1. LaAl2C2 (space group P-3m1): r2SCAN electronic density of states at the Fermi level N(EF) 0.22 per eV per atom
2. Np3FrO9 (space group No. 10): r2SCAN enthalpy of formation -3.01 eV atom⁻¹
3. Pt2CaSb2 (space group No. 129): PBEsol volume per atom 22.3 A^3/atom
4. Sr2AuP (space group Fm-3m): PBEsol electron effective mass 0.13 mₑ
5. NbSnS3Se (space group P3m1): HSE06+D3(BJ) electronic density of states near the Fermi level (within about 0.4 eV) 0.269 states/eV per atom
6. AlIn4N5 (space group No. 44), -1.2% [010] uniaxial strain: HSE06 calculated Eg 1.10 eV
7. Pd2AuIn4 (space group R-3m): r2SCAN bulk modulus B 89 GPa
8. Rh2Mg3La4 (space group No. 10): r2SCAN electronic density of states at the Fermi level N(EF) 0.63 per eV per atom
9. ReCs2Cl5F (space group No. 107): r2SCAN+rVV10 Néel temperature 7.6 K, magnetic transition temperature (MFA) 19 K, paramagnetic Curie–Weiss temperature -33 K, magnon bandwidth 4.5 meV, maximum spin-wave velocity 3.4 km/s
10. Ta4InC2S (space group P-6m2): r2SCAN interband contribution to ε2 at 0.5 eV 50, interband contribution to ε2 at 0.75 eV 62, interband contribution to ε2 at 1 eV 54, interband contribution to ε2 at 1.25 eV 31, interband contribution to ε2 at 1.5 eV 25, interband contribution to ε2 at 2 eV 15
11. V3Co on amorphous SiO2: r2SCAN with HSE06 band edges (remark: a learned potential made the glass; doubtful) EF − Ev at the interface 5.18 eV
12. Pd2SrB2C (space group No. 139): r2SCAN bare Drude plasma energy 3.80 eV, lowest unscreened intraband plasma energy over electric-field directions 3.66 eV, solar absorptance of an opaque sample 53 %, hyperbolic spectral bandwidth Δ(ħω) 0.00 eV, avg. Im ε_inter for λ from 800 to 2500 nm 13
13. Ca2La4As3N2 (space group I4/mmm): r2SCAN+rVV10 reflectance at 450 nm 34 %, reflectance at 550 nm 30 %, reflectance at 633 nm 31 %, reflectance at 650 nm 31 %
14. ZnCu3Ba2F14 (space group No. 15): HSE06 calculated minimum direct band gap 2.03 eV
15. MgAl2S4 (space group R-3m): ensemble Monte Carlo (on r2SCAN's valleys corrected by HSE06) relative decrease in electron velocity between the peak-velocity field and twice that field 14 %, maximum electron drift velocity 1.452 10⁷ cm/s, electric field to reach 90% of the maximum electron drift velocity 370 kV/cm, longitudinal electron mobility (∥ E, Monte Carlo) 80 cm2/V·s, average carrier energy for electrons under a 100 kV/cm applied field 0.047 eV, mean electron velocity over the first 50 nm of travel (E = 100 kV/cm) 0.59 10⁷ cm/s
16. takedaite (Ca3B2O6): r2SCAN main component Vzz of the EFG tensor at Ca 3.52 ×10²¹ V/m², asymmetry parameter of the electric field gradient at Ca 0.19, magnitude of the Ca quadrupole coupling constant 3.47 MHz, maximum calcium nuclear quadrupole resonance (NQR) frequency 0.741 MHz, main component Vzz of the EFG tensor at B 2.72 ×10²¹ V/m², asymmetry parameter of the electric field gradient at B 0.00
17. In(OH)3 (space group R-3): HSE06 calculated Eg 4.64 eV; vs measured: In(OH)3 (Im-3): band gap 5.17 eV
18. L12 Pt3Ti (space group No. 221), pressure: 12 GPa: PET-OMat-S (machine-learned potential) lowest Γ-point phonon frequency excluding acoustic modes (imaginary reported as negative) 116.3 1/cm
19. Mn3As (space group No. 63): r2SCAN enthalpy of formation -0.12 eV atom⁻¹
20. CrMoNb2 (space group No. 123): r2SCAN Drude plasma energy ħΩ_p 5.63 eV, vF,rms 4.99 ×10⁵ m/s, ρ0 × λ 8.41 ×10⁻¹⁶ Ω m², minimum plasma frequency 4.22 eV, largest principal plasma frequency 6.21 eV, ρλ product along the best axis 6.94 ×10⁻¹⁶ Ω m²
21. PdFeCsF6 (space group No. 149): r2SCAN+U electron effective mass 22.00 mₑ
22. Mn4SiO7 (space group No. 173), temperature: 600 K: r2SCAN+U lattice thermal conductivity κL 2.4 W/(m K), monoisotopic lattice thermal conductivity 2.4 W/(m K), lattice thermal conductivity of a polycrystal with 100 nm grains 2.1 W/(m K), phonon thermal diffusivity 0.71 mm²/s, isochoric volumetric heat capacity 3.35 MJ/(m³ K), anharmonic phonon linewidth as a percentage of phonon frequency (weighted by heat capacity) 5.7
23. Ag3CoY4 (space group No. 123): r2SCAN Drude plasma energy ħΩ_p 4.49 eV, vF,rms 5.23 ×10⁵ m/s, ρ0 × λ 13.5 ×10⁻¹⁶ Ω m², minimum plasma frequency 4.15 eV, largest principal plasma frequency 4.64 eV, ρλ product along the best axis 12.5 ×10⁻¹⁶ Ω m²
24. Cu2PdCa2 (space group No. 71): r2SCAN first-neighbor distance r(Cu–Cu) 2.47 Å, minimum Pd–Cu interatomic distance 2.60 Å, minimum Ca–Cu interatomic distance 3.00 Å
25. Im-3m Nb(100) on Fm-3m HfC(100): r2SCAN+rVV10 interfacial work of separation 4.52 J/m^2, minimum distance across the interface d_min 2.15 Å, work function of Nb minus that of HfC -0.495 eV
26. VRh2Pt6 (space group C2/m): r2SCAN mean net atomic charge of V from Bader analysis 1.41 e, mean net atomic charge of Rh from Bader analysis 0.05 e, mean net atomic charge of Pt from Bader analysis -0.25 e
27. Rh5Fe4Cr (space group No. 123): r2SCAN average QTAIM atomic volume of Cr 10.2 Å^3, average QTAIM atomic volume of Fe 10.3 Å^3, average QTAIM atomic volume of Rh 16.7 Å^3
28. Pd9Sc2Ba (space group No. 166): r2SCAN hyperbolic spectral bandwidth Δ(ħω) 0.00 eV, avg. Im ε_inter for λ from 800 to 2500 nm 39
29. In2CdGeSbAs3 (space group No. 8): r2SCAN lowest Γ-point phonon frequency excluding acoustic modes (imaginary reported as negative) 45.42 1/cm
30. PbH4O2BrCl (space group No. 8): HSE06 electron effective mass 0.67 mₑ
31. amorphous SrTiO3, Ag_i, averaged over sites: HSE06 (remark: this method failed its lab check; a learned potential made the glass) transition level ε(+2/+1) measured from the VBM 0.94 eV, transition level ε(+2/+1) measured down from the CBM 3.87 eV, transition level ε(+1/0) measured from the VBM 3.95 eV, transition level ε(+1/0) measured down from the CBM 0.86 eV
32. AgInTiS3, (010) film, about 8 Å thick (on the ordered crystal's own axes), with Tl for the outermost In: vdW-DF3-opt1 vacuum work function 4.32 eV